Computed values

Cd2K2PSb (space group P3m1, #156) by PET-MAD-S 1.6 (machine-learned potential) → conventional cell volume 208.8 Å³, number of atoms in the cell 6, volume per atom 34.80 Å³
Mg3O2(OH)2 (space group R-3m) by DFT-r2SCAN → unit cell volume (hexagonal axes) 229.2 Å³, number of formula units Z 3
Ag3Na3Sb2 (space group R-3m, #166) by r2SCAN+rVV10 → unit cell volume (hexagonal axes) 607.0 Å³, number of formula units Z 3, volume per atom 25.29 Å³
Cu2AgLiO4 (space group C2/m, #12) by r2SCAN+U → volume of the conventional unit cell (16 atoms) 169.0 Å³
φ-In2Ag by DFT-PBE → unit cell volume (12 atoms) 280.7 Å³, volume per atom 23.39 Å³
RhW4 (space group I4/m, #87) by DFT-r2SCAN → volume of the unit cell 156.0 Å³, number of atoms in the cell 10
Al2FeMn (space group P4/mmm, #123) by DFT-PBE → volume of the conventional unit cell 49.83 Å³, number of formula units Z 1, volume per atom 12.46 Å³
FeTiN (space group P4/nmm, #129) by SevenNet-l3i5 (machine-learned potential) → unit cell volume (Z = 2) 63.39 Å³
Ca5SSe4 (space group Immm, #71) by DFT-r2SCAN → unit cell volume (20 atoms) 512.6 Å³
α-ZrSi by DFT-r2SCAN → unit cell volume (Z = 4) 141.3 Å³, volume per atom 17.66 Å³
Zr2VC2N (space group I4/mmm) by BEEF-vdW → unit cell volume 143.0 Å³, number of formula units Z 2, volume per atom 11.91 Å³
Pb2Ti3ZrO4 (space group Amm2, #38) by DFT-PBEsol (remark: doubtful) → conventional cell volume (20 atoms) 295.2 Å³, volume per atom 14.76 Å³
MgAl2ZrO6 (space group R32) by rigid-ion Morse (force field) → volume of the conventional unit cell (hexagonal axes) 285.6 Å³, number of formula units Z 3
2H-WS2 by GFN1-xTB (tight binding) (remark: doubtful: it relaxed to a cell whose proportions differ from the given one's by over 8%) → volume of the unit cell 102.5 Å³, number of atoms in the cell 6, volume per atom 17.08 Å³
BaCaFeF7 (space group P2/c) by r2SCAN+U → cell volume (Z = 4) 565.2 Å³, volume per atom 14.13 Å³
W2Bi4TeO15 (space group C2/c, #15) by r2SCAN+U → unit cell volume (88 atoms) 1177 Å³
Ta3Ba4LiO12 (space group Im-3m, #229) by DFT-r2SCAN → unit cell volume 555.5 Å³, number of formula units Z 2, volume per atom 13.89 Å³
Sn2CaSr2O7 (space group Cmc2_1, #36) by r2SCAN+rVV10 → cell volume (Z = 4) 659.0 Å³
Mg2CaB30C6N24 (space group P-3, #147) by DFT-r2SCAN → volume of the conventional unit cell (Z = 1) 598.5 Å³
AlGa5P6 (space group Pm, #6) by GFN1-xTB (tight binding) → conventional cell volume 267.8 Å³, number of atoms in the cell 12, volume per atom 22.32 Å³
Zn7Ta6 (space group R-3m, #166) by DFT-r2SCAN → cell volume V (hexagonal axes) 595.1 Å³, number of formula units Z 3, volume per atom 15.26 Å³
Sn2Ni3Co (space group P-3m1, #164) by DFT-PBEsol → unit cell volume 80.02 Å³, number of atoms in the cell 6
TaZnCaN3 (space group Cc, #9) by DFT-HSE06 → conventional cell volume 348.5 Å³, number of formula units Z 4, volume per atom 14.52 Å³
Ta2Cd2O7 (space group Fd-3m, #227) by DFT-PBE → volume of the conventional unit cell (Z = 8) 1162 Å³, volume per atom 13.21 Å³